DFT results

We ran r2SCAN+rVV10 on AsPSe$_3$ in No. 46 and found that its energy of formation is 0.07 eV/atom. We ran r²SCAN on TiRh$_4$Zn$_2$Ge in No. 123 and found that its energy of formation is -0.71 eV/atom. When HfAg in No. 129 is calculated with r2SCAN+D4, the energy of formation is -0.10 eV/atom. When Cs$_2$TlMnICl$_5$ in No. 123 is calculated with r2SCAN+rVV10, the energy of formation is -1.67 eV/atom. When AgAuSe$_4$ in No. 13 is calculated with r²SCAN, the energy of formation is -0.10 eV/atom. We ran r2SCAN+rVV10 on MnCo$_2$Sn$_4$ in No. 166 and found that its energy of formation is 0.23 eV/atom. When tetragonal CsAuI$_3$ perovskite is calculated with HSE, the energy of formation is -0.81 eV/atom. When Mg$_5$Cu$_4$ in No. 12 is calculated with r²SCAN, the energy of formation is -0.04 eV/atom. When Sc$_3$CoIn$_2$ in No. 123 is calculated with r2SCAN+rVV10, the energy of formation is -0.54 eV/atom. We ran r²SCAN on a random alloy of Ru0.25Co0.75 in P63/mmc and found that its energy of formation is 0.15 eV/atom. When α-CsSnBr$_3$ is calculated with r²SCAN, the energy of formation is -1.36 eV/atom. We ran HSE06+D3 on zinc-blende Ge$_{0.5}$Si$_{0.5}$ and found that its energy of formation is 0.02 eV/atom. When La$_3$SbO$_3$ in No. 12 is calculated with r2SCANh, the energy of formation is -3.13 eV/atom. We ran r2SCAN+rVV10 on In$_4$Al$_3$P$_6$Sb in No. 8 (remark: doubtful: it includes the strain energy of another functional's geometry) and found that its energy of formation is -0.44 eV/atom. We ran r2SCAN+U on RbPuO(AsO$_4$) in No. 15 and found that its energy of formation is -2.42 eV/atom. We ran r2SCAN+rVV10 on La3SnSb4S12 in P1 and found that its energy of formation is -1.12 eV/atom.